Calculated properties

formula & space group & theory & result \\
\hline
FeMoO4F & C2/c & r2SCAN+U & electron mass (along [101]) 3.8 m_e; electron mass (along b) 4.2 m_e \\
rhombohedral Ca$_3$VBr$_8$ & R-3m, No. 166 & r2SCAN+U+rVV10 & electron mass (in the ab plane) 2.1 m_e; electron mass (along c) 2.7 m_e \\